Calculated properties

According to the RPA on formation and cohesion (on PBEsol's orbitals), Ba₂ZnAs₂ (Ibam) has a RPA atomization energy per atom of 3.17 eV atom⁻¹.